Formula & Space group & Case & Functional & Remark & Result \\
\hline
intermetallic Ti$_{2}$CuGa & P4/mmm & - & r²SCAN & - & absorptive part of the interband relative permittivity at 3 eV 11; absorptive part of the interband relative permittivity at 5 eV 9.4 \\
BaCu2HfSe4 & I222 & - & HSE & - & calculated smallest direct band-gap energy E$_{g}$,dir 2.20 eV; calculated electronic band gap E$_{g}$ with SOC included 1.96 eV; calculated min. direct gap (incl. SOC) 2.15 eV \\
Ca$_{4}$GeTe$_{4}$Se & I4 & - & r²SCAN & - & formation enthalpy -1.57 eV atom⁻¹ \\
quartz-type germanium dioxide & - & substitutional F on the O site & r²SCAN with HSE06 band edges & - & 300 K emission peak width (FWHM) for capture of a VBM hole by the -1 charge state 0.83 eV \\
sodium niobium chloride (NaNb$_{3}$Cl$_{8}$) & R$\bar{3}$m & - & r²SCAN & - & compression modulus 26 GPa \\
Rb4Bi3UTe8 & R-3m & - & r²SCAN+rVV10 & - & net magnetic moment μ 0.00 Bohr magnetons per atom \\
V$_{2}$MnTeO$_{7}$ & P$\bar{1}$ & - & r²SCAN+U and HSE06 & - & strongest IR peak position 523 1/cm; absolute infrared intensity of the most intense band 2187 km/mol; sum of IR intensities 8646 km/mol; highest polar longitudinal optical phonon frequency 941 1/cm \\
MoCuTeO$_{6}$ & P$\bar{4}$2$_{1}$m & - & r²SCAN+U+rVV10 & - & nearest-neighbour Mo–O distance 1.71 Å; nearest-neighbour Te–O distance 1.92 Å; nearest-neighbour Cu–O distance 2.04 Å \\
CoLi$_{2}$GeS$_{4}$ & Pc & at T = 300 K & r²SCAN & - & median mean free path (MFP) of heat-conducting phonons 100 nm; median heat-carrier speed 2.4 km/s; thermal-conductivity-weighted median phonon lifetime 38 ps \\
Cs2CeCu3F12 & R-3m & - & r²SCAN+U & - & convex hull distance ΔE$_{hull}$ 20 meV atom⁻¹; density 4.43 g/cm^3 \\
Au2O3 & Fdd2 & Au vacancy & r²SCAN with HSE06 band edges & further charges may be stable & zero-phonon transition energy for hole capture by the q = -1 defect 1.47 eV; E$_{rel}$ (h⁺ capture at q = -1) 0.16 eV; ⟨ħω⟩ (h⁺ capture, initial q = -1) 33 meV; classical barrier for nonradiative hole capture in charge state -1 2.75 eV; PL peak position for radiative hole capture by the -1 charge state 1.31 eV; 300 K emission peak width (FWHM) for capture of a VBM hole by the -1 charge state 0.23 eV \\
Zn$_{2}$HgBeMg$_{2}$Te$_{6}$ & C2 & - & r²SCAN & - & frequency of the lowest Γ-point optical mode (negative values denote imaginary frequencies) 35.09 1/cm; mean electronic dielectric constant ε$_{∞}$ 7.237; zero-frequency electronic refractive index (directional average) 2.690 \\